According to r2SCAN+rVV10, Sn5Se6 [C2/m] has a D_calc of 5.96 g/cm³, a decomposition energy (negative if stable) of 46 meV atom⁻¹, an E_coh of 3.47 eV atom⁻¹ and a D(EF) of 0.33 per eV per atom.
At the r2SCAN level, baddeleyite (ZrO2) shows a D_calc of 5.78 g/cm³, a decomposition energy (negative if stable) of -364 meV atom⁻¹ and an E_coh of 7.53 eV atom⁻¹. Measurements on it find a density of 5.68 g/cm³ (α, monoclinic, 293 K) and a cohesive energy of 7.63 eV per atom (monoclinic, atomization enthalpy at 298 K, thermochemical cycle).
At the r2SCAN level, Ba8Ag2As [Cm] shows a D_calc of 4.25 g/cm³.
At the vdW-DF-cx level, beta-As2Te3 [R-3m] shows a D_calc of 6.46 g/cm³, a decomposition energy (negative if stable) of -11 meV atom⁻¹ and a D(EF) of 0.01 per eV per atom. Measurements on As2Te3 (monoclinic, C2/m) find a density of 6.25 g/cm³.
According to r2SCAN, the rubidium potassium germanide Rb2K2Ge9 [No. 107] has a D_calc of 3.61 g/cm³, a decomposition energy (negative if stable) of 38 meV atom⁻¹ and an E_coh of 3.07 eV atom⁻¹.
At the PBEsol level, Zn4Te2SSe [No. 8] shows a D_calc of 5.375 g/cm³, an average nearest-neighbor distance ⟨dNN⟩ of 2.438 Å, a cell parameter a of 15.16 Å, a b-axis length of 4.096 Å, a length of lattice vector c of 7.055 Å and a conventional-cell β of 117.7 deg.
At the r2SCAN+rVV10 level, a-Se0.46Si0.28Sb0.14Ge0.12 (remark: a learned potential made the glass) shows a material density of 4.07 g/cm³.
According to r2SCAN+rVV10, ordered In0.2Al0.8Sb [No. 44] has a D_calc of 4.57 g/cm³, a decomposition energy (negative if stable) of 3 meV atom⁻¹ and an E_coh of 3.39 eV atom⁻¹.
According to r2SCAN, the zinc titanium niobium oxide ZnTi5Nb6O26 [No. 10] has a D_calc of 4.31 g/cm³, a decomposition energy (negative if stable) of 32 meV atom⁻¹ and an E_coh of 6.59 eV atom⁻¹.
At the r2SCAN+rVV10 level, a-S0.71Ga0.29 (remark: a learned potential made the glass) shows a material density of 2.898 g/cm³, an E of 23.880 GPa, a mean coordination number ⟨r⟩ of 2.820, a mean bond length ⟨d⟩ of 2.261 Å and an energy of formation ΔEf of -0.427 eV atom⁻¹.
According to r2SCAN+rVV10, tetragonal Bi2Pd has a D_calc of 11.79 g/cm³, a decomposition energy (negative if stable) of 49 meV atom⁻¹, an E_coh of 3.35 eV atom⁻¹ and a D(EF) of 0.42 per eV per atom. In the lab, it shows a density of 11.87 g/cm³ (β, X-ray density).
According to a learned potential, a-Se0.77As0.13Sb0.1 (remark: the network and its density may be an artifact of the potential) has a mass density ρm of 4.469 g/cm³ and an atomic density of 32.532 atoms/nm³.